Computed values

crystal & space group & case & functional & remark & energy of substitution [eV] \\
\hline
behoite (BeH$_2$O$_2$) & - & gold-on-beryllium substitution, 1 in 8 & LDA & doubtful: it includes the strain energy of another functional's geometry & 8.75 \\
Ni$_2$GaO$_4$ & I4$_1$/amd & zinc-on-gallium substitution, 1 in 4 & PBEsol & - & 1.00 \\